Formula	Space group	Case	Theory	Specific surface energy [J/m²]
MgTiNi2Bi2(101) slab	I-42d, tetragonal	without spin polarization	r2SCAN	1.2